First-principles data

Within r2SCAN+rVV10, CaCd$_{2}$Sb$_{2}$(0001) (P$\bar{3}$m1) with a Rh(111) (Fm$\bar{3}$m) overlayer is found to have a shortest interfacial contact distance of 2.76 angstrom and an interface dipole Δ of 1.65 eV. WS$_{2}$(0001) (P6$_{3}$/mmc) with an AuSn(10$\bar{1}$0) (P6$_{3}$/mmc) overlayer was studied in r2SCAN+rVV10, where its shortest interfacial contact distance equals 2.97 angstrom and its interface dipole Δ equals -0.149 eV. Ba$_{3}$In$_{2}$O$_{6}$(001) (I4/mmm) with a ScAs(100) (Fm$\bar{3}$m) overlayer was studied in r2SCAN+rVV10, where its shortest interfacial contact distance equals 2.00 angstrom and its interface dipole Δ equals 1.49 eV. Within r2SCAN+rVV10, TiO$_{2}$(101) (I4$_{1}$/amd) with a NbRu(110) (P4/mmm) overlayer is found to have a shortest interfacial contact distance of 1.94 angstrom and an interface dipole Δ of -0.59 eV. SiC(100) (F$\bar{4}$3m) with a HfTe$_{3}$(001) (P2$_{1}$/m) overlayer was studied in r2SCAN+rVV10, where its shortest interfacial contact distance equals 2.03 angstrom. ZnSiO$_{3}$(100) (C2/c) with a TaBO$_{4}$(110) (I4$_{1}$/amd) overlayer was studied in r2SCAN+rVV10, where its shortest interfacial contact distance equals 2.00 angstrom. Within r2SCAN+rVV10, Pd$_{3}$P$_{2}$S$_{8}$(0001) (P$\bar{3}$m1) with a LaH$_{2}$(111) (Fm$\bar{3}$m) overlayer is found to have a shortest interfacial contact distance of 2.81 angstrom and an interface dipole Δ of -2.40 eV. Within r2SCAN+rVV10, Ga$_{2}$Se$_{3}$(010) (Cc) with a TiAl(110) (P4/mmm) overlayer is found to have a shortest interfacial contact distance of 2.54 angstrom and an interface dipole Δ of -0.33 eV. Within r2SCAN+rVV10, MoS$_{2}$(0001) (R3m) with a Rh(111) (Fm$\bar{3}$m) overlayer is found to have a shortest interfacial contact distance of 2.31 angstrom and an interface dipole Δ of 0.187 eV. Cmcm LaRh(111) on R3m GeTe(11-20) was studied in r2SCAN+rVV10, where its shortest interfacial contact distance equals 2.43 angstrom and its interface dipole Δ equals -2.13 eV. P63/mmc Ti3AlC2(0001) on I41/amd GdVO4(110) was studied in r2SCAN+rVV10, where its shortest interfacial contact distance equals 2.06 angstrom and its interface dipole Δ equals 0.01 eV. Within r2SCAN+rVV10, CdS(100) (F$\bar{4}$3m) with a SrNb$_{4}$O$_{6}$(001) (P4/mmm) overlayer is found to have a shortest interfacial contact distance of 2.29 angstrom and an interface dipole Δ of -2.30 eV.